Calculated properties

yttrium antimonide (100) [Fm-3m]/indium arsenide (100) [F-43m]
functional: r2SCAN+rVV10
remark: this method failed a lab check: work of separation
work of separation: 1.12 J/m²